First-principles data

At the AM05 level, ordered Hf₀.₅Zr₀.₅O₂ (space group P-4m2, tetragonal) shows a unit-cell volume of 65.82 Å³, a number of atoms in the cell of 6 and a volume per atom of 10.97 Å³.
According to LDA, CaYS2 (space group P4/mmm) has a unit-cell volume of 81.66 Å³, a number of formula units Z of 1 and a volume per atom of 20.42 Å³.
At the Stillinger-Weber (force field) level, Cd4S2TeSe (space group Amm2) shows a unit-cell volume of 885.2 Å³ and a number of formula units Z of 4.
At the SevenNet-0 (machine-learned potential) level, HfVW (space group Imma) shows a unit-cell volume (Z = 4) of 209.3 Å³.